DFT results

rhombohedral U₄BeBN₂ (R3m); DFT (r2SCAN); volume of the conventional unit cell (hexagonal axes, 24 atoms) 350.9 Å³
tetragonal NbMo₂ (I4/mmm); DFT-PBE; volume of the conventional unit cell (6 atoms) 98.69 Å³